* trigonal GeTeSe (No. 156): optB88-vdW (remark: doubtful: it includes the strain energy of another functional's geometry) mixing energy relative to GeTe2 and GeSe2 in the P-3m1 structure 36.31 meV per atom